DFT results

Formula	Symmetry	Method	Result
CsIO<sub>3</sub>	R3m	BEEF-vdW	cell volume (hexagonal axes) 349.1 Å³; number of atoms in the cell 15
AgAuK<sub>2</sub>P<sub>2</sub>Rb<sub>2</sub>	Pm	PET-MAD-S 1.6 (machine-learned potential)	conventional cell volume (16 atoms) 472.5 Å³
ordered GaSb<sub>0.75</sub>P<sub>0.25</sub>	P-43m	r2SCAN+rVV10	unit cell volume (8 atoms) 209.3 Å³
MoNi2	P6/mmm	r2SCAN	cell volume 35.95 Å³; number of formula units Z 1; volume per atom 11.98 Å³
NbO<sub>3</sub>Sr	Imma	PBEsol	unit cell volume (20 atoms) 258.3 Å³
Co<sub>3</sub>Pt<sub>3</sub>Ti<sub>2</sub>	R-3m	optB88-vdW	unit cell volume (hexagonal axes) 328.4 Å³; number of formula units Z 3
CuPt	P4/mmm	EAM (force field)	conventional cell volume (Z = 1) 25.58 Å³
Hf4WSi5	R-3m	PBEsol	unit cell volume (hexagonal axes, 30 atoms) 537.4 Å³
Be<sub>11</sub>C<sub>4</sub>N<sub>2</sub>	C2/m	r2SCAN	cell volume V (34 atoms) 249.6 Å³; volume per atom 7.340 Å³
AlLa<sub>2</sub>O<sub>6</sub>Ru	P4/mmm	PBE	unit-cell volume 118.6 Å³; number of atoms in the cell 10
CuInSSe	Cc	LDA	unit cell volume 353.8 Å³; number of atoms in the cell 16
Ca<sub>2</sub>Li<sub>2</sub>Sn<sub>2</sub>Te<sub>5</sub>	P-3m1	r2SCAN	cell volume V 330.3 Å³; number of formula units Z 1
Hf<sub>2</sub>N<sub>4</sub>Si	Cc	PBE	volume of the conventional unit cell (Z = 4) 332.7 Å³
NbAl	P213	HISS	unit cell volume 136.8 Å³; number of atoms in the cell 8
HfO<sub>6</sub>Ti<sub>2</sub>	P2<sub>1</sub>/c	r2SCAN	volume of the conventional unit cell (Z = 8) 824.4 Å³
O<sub>4</sub>PaY	I4<sub>1</sub>/amd	r2SCAN	cell volume V 308.6 Å³; number of atoms in the cell 24
Br<sub>3</sub>I<sub>2</sub>LiTl<sub>4</sub>	C2/m	PBEsol	unit cell volume 693.6 Å³; number of atoms in the cell 20
BP<sub>2</sub>W<sub>3</sub>	Cmcm	PBE	conventional cell volume (Z = 4) 318.7 Å³
KOs<sub>2</sub>Si<sub>2</sub>	I4/mmm	r2SCAN	conventional cell volume (Z = 2) 186.2 Å³
VF5	Cc	LDA	unit cell volume 287.9 Å³; number of atoms in the cell 24; volume per atom 12.00 Å³
Cu3Zn	I4/mmm	vdW-DF-C09	cell volume (Z = 2) 93.95 Å³; volume per atom 11.74 Å³
YScZn4	Immm	r2SCAN	conventional cell volume (Z = 2) 222.7 Å³; volume per atom 18.56 Å³
ordered YTe<sub>0.75</sub>Se<sub>0.25</sub>	R-3m	r2SCAN+rVV10	volume of the conventional unit cell (hexagonal axes) 662.6 Å³; number of atoms in the cell 24
t-O<sub>2</sub>Zr	-	revPBE	volume of the conventional unit cell 70.66 Å³; number of atoms in the cell 6